First-principles data

Crystal & Space group & System & Theory & Result \\
\hline
LiZrIrSi & F-43m & - & GGA-PBEsol & density 9.10 g/cm³; energy above competing phases 37 meV/atom \\
InAlTeO$_6$ & P312 & - & r2SCAN+rVV10 & density 6.15 g/cm³; energy above competing phases 14 meV/atom; cohesive energy 4.92 eV/atom \\
SiAs12O20 & I-4 & - & HSEsol & calculated band gap 4.7 eV \\
CdZnS2 & I-42d & electrons & HSE06 with spin–orbit coupling & highest power factor over relaxation time (300 K) 1.7 ×10¹⁰ W/(m K² s); highest power factor over relaxation time (600 K) 4.8 ×10¹⁰ W/(m K² s); highest power factor over relaxation time (900 K) 8.6 ×10¹⁰ W/(m K² s) \\